Simulation summary

## SrNiGeO4 [Pnma]
PBE+U results
cell volume V (28 atoms): 399.6 Å³
volume per atom: 14.27 Å³

## MgB₄ [Pnma]
r2SCAN+rVV10 results
volume of the conventional unit cell (Z = 4): 177.2 Å³
volume per atom: 8.860 Å³